DFT results

At the r²SCAN level, glassy Co–Si–B (80 at.% Co, 9 at.% Si and 11 at.% B) (remark: a learned potential made the glass; some cells are partly ordered) shows a S$_{vib}$ at T = 300 K of 3.20 k_B per atom and an energy of zero-point motion of 44.7 meV atom⁻¹.